Simulation summary

DFT-r2SCAN run on monoclinic Sc4Cu2In5 in #10 (remark: the crystal is unstable) finished: energy liberated by reaction with solid Al = 0.77 eV per Al atom